When the (001) surface of CaIr2Si2 (space group I4/mmm) is calculated with learned potential, on a structure that it relaxed and DFT didn't, the ΔE_H* (MLFF energy and relaxation, not DFT-relaxed) is -0.31 eV.